TaYSr2O6 (space group P2_1/c, #14) by PBE -> conventional cell volume 287.4 Å³, number of formula units Z 2, volume per atom 14.37 Å³
ZnSiN2 (space group P-6m2, #187) by PBEsol+D3(BJ) -> conventional cell volume 44.57 Å³, number of atoms in the cell 4
AlLiS2 (space group I-42d, #122) by r2SCAN -> conventional cell volume 317.0 Å³, number of formula units Z 4, volume per atom 19.81 Å³
MgP2 (space group Pna2_1, #33) by PET-OMAD-S (machine-learned potential) -> conventional cell volume 275.6 Å³, number of formula units Z 4
IrNiZr4Ge2Si2 (space group Cm, #8) by r2SCAN -> conventional cell volume (20 atoms) 337.5 Å³
NbWC2 (space group Pmm2) by r2SCAN -> conventional cell volume 43.99 Å³, number of formula units Z 1
Hf2BSe (space group R-3m, #166) by r2SCAN -> conventional cell volume (hexagonal axes, 12 atoms) 203.9 Å³
MnK2O4 (space group Pnma, #62) by r2SCANh -> conventional cell volume (Z = 4) 455.3 Å³
Li5NaCl3Br3 (space group P1, #1) by r2SCAN+rVV10 -> conventional cell volume 282.1 Å³, number of atoms in the cell 12
rock-salt SrSe (space group Fm-3m, #225) by r2SCAN -> conventional cell volume 247.0 Å³, number of atoms in the cell 8
PbAgBi (space group Cmc21) by PBEsol -> conventional cell volume 325.7 Å³, number of formula units Z 4
HfBa2O4 (space group I4/mmm, #139) by PBE0 -> conventional cell volume 233.2 Å³, number of formula units Z 2
ZnAg2Au (space group P4/mmm, #123) by optB88-vdW -> conventional cell volume 68.54 Å³, number of atoms in the cell 4
PbO (space group P4_2/mmc, #131) by PBEsol -> conventional cell volume (4 atoms) 78.92 Å³, volume per atom 19.73 Å³
Al2Hf4CN (space group P-3m1, #164) by PBEsol -> conventional cell volume (Z = 1) 126.6 Å³
CuK2As (space group Cmcm, #63) by r2SCAN -> conventional cell volume 445.3 Å³, number of formula units Z 4, volume per atom 27.83 Å³